First-principles data

When Na<sub>2</sub>NiO<sub>2</sub>Se<sub>2</sub>Sr<sub>2</sub> (I4/mmm, #139) is calculated with DFT (PBEsol), the N(E) within ~0.2 eV of E<sub>F</sub> is 0.391 states/eV per atom, the spin polarization ratio near the Fermi energy is -66.29 %, the modulus of rigidity (Hill average) is 33.68 GPa, the VRH Young's modulus is 85.73 GPa, the second-order elastic constant C<sub>11</sub> is 108.5 GPa and the second-order elastic constant C<sub>12</sub> is 61.93 GPa.
We ran hybrid DFT (HSE06) on Ba<sub>2</sub>C<sub>2</sub>F<sub>3</sub>GdO<sub>6</sub> (Pbcn, #60) and found that its calculated minimum direct band gap is 7.34 eV.
We ran hybrid DFT (HSE06) on wolframite-type manganese(II) molybdate (P2/c, #13) and found that its high-frequency relative permittivity is 5.53, its index of refraction (n) is 2.35, its linear birefringence is 0.223, its sub-gap reflectivity R is 0.162 and its α<sub>el</sub> is 9.85 Å³ per formula unit. As measured, MnMoO4 (C2/m) has a refractive index of 2.11 (mean index, strongly birefringent).
We ran DFT (r2SCAN) on B<sub>6</sub>La<sub>3</sub>Ru<sub>8</sub> (Fmmm, #69) and found that its average interband ε₂ between 800 and 2500 nm is 49.
We ran r²SCAN with HSE06 band edges on O on F's site in BaZnF4 (Cmc21) (site 4a at 0 0.47 0.36) and found that its zero-phonon transition energy for electron capture by the q = 0 defect is 4.37 eV, its lattice relaxation energy for electron capture by the 0 charge state is 1.71 eV, its avg. phonon energy (e⁻ capture at q = 0) is 37 meV, its lower-bound Huang-Rhys factor for capture of an electron by the defect with charge 0 is 46.4, its classical CC-diagram barrier to nonradiative electron trapping by a defect of charge 0 is 1.04 eV and its PL peak position for radiative electron capture by the 0 charge state is 2.66 eV.
We ran DFT (r2SCAN) on AsCs<sub>4</sub>H<sub>5</sub>O<sub>16</sub>Se<sub>3</sub> (P2<sub>1</sub>, #4) and found that its d<sub>NN</sub>(H–O) is 1.01 Å, its d<sub>NN</sub>(Se–O) is 1.62 Å, its d<sub>NN</sub>(As–O) is 1.64 Å and its d<sub>NN</sub>(Cs–O) is 2.98 Å.
We ran DFT (r2SCAN) on gamma-zirconium monohydride and found that its F<sub>vib</sub>(50 K) is 128 meV per atom, its F<sub>vib</sub>(100 K) is 126 meV per atom, its F<sub>vib</sub>(200 K) is 116 meV per atom, its F<sub>vib</sub>(298 K) is 99 meV per atom, its F<sub>vib</sub>(600 K) is 24 meV per atom and its F<sub>vib</sub>(1000 K) is -119 meV per atom.
When CrMnNb<sub>2</sub> (Fm-3m, #225) ([001] axis strained by +2%, remaining dimensions unchanged) is calculated with hybrid DFT (HSE06), the frequency of the lowest Γ-point optical mode (negative values denote imaginary frequencies) is 220.1 1/cm.
When BaCo<sub>2</sub>Si<sub>2</sub> (I4/mmm, #139) is calculated with hybrid DFT (HSE06), the N(E) within ~0.2 eV of E<sub>F</sub> is 0.194 states/eV per atom, the modulus of rigidity (Hill average) is 60.37 GPa, the VRH Young's modulus is 143.8 GPa, the second-order elastic constant C<sub>11</sub> is 203.7 GPa, the second-order elastic constant C<sub>12</sub> is 36.61 GPa and the second-order elastic constant C<sub>13</sub> is 43.65 GPa.
When Au<sub>2</sub>Ca<sub>2</sub>Zn<sub>3</sub> (C2/m, #12) is calculated with DFT (r2SCAN), the Ca-site V<sub>zz</sub> is -1.58 ×10²¹ V/m², the (V<sub>xx</sub> − V<sub>yy</sub>)/V<sub>zz</sub> at the Ca site is 0.71, the magnitude of e²qQ/h at the Ca site is 1.56 MHz and the highest Ca NQR frequency is 0.316 MHz.
When AgCuF<sub>6</sub>K<sub>2</sub> (Fm-3m, #225) is calculated with DFT (r2SCAN), the slope of E<sub>g</sub> versus pressure is -25.8 meV/GPa, the calculated volume deformation potential of the band gap a<sub>V</sub> is 1.71 eV, the calculated hydrostatic deformation potential of the lowest direct gap (dE/d ln V) is 1.63 eV, the d ln M/d ln V is 0.71 and the modulus of hydrostatic compression is 66.5 GPa.
When AlAsSeSn (P3m1, #156) is calculated with optB88-vdW, the hole effective mass (harmonic mean over directions) is 0.218 m0, the modulus of rigidity (Hill average) is 18.17 GPa, the VRH Young's modulus is 45.26 GPa, the second-order elastic constant C<sub>11</sub> is 86.79 GPa and the second-order elastic constant C<sub>12</sub> is 21.11 GPa.